First-principles data

tetragonal ZnBeS2 [P-4m2] was studied in LDA, where its harmonic average of the effective mass of holes over crystal directions equals 0.422 m0.
YSc2N3 [Cmcm] was studied in LDA, where its harmonic average of the effective mass of holes over crystal directions equals 0.339 m0.